Computed values

Fe3RuO6 in Ia-3 was studied in r2SCAN+U, where its density equals 5.73 g/cm³ and its energy above competing phases equals 77 meV/atom.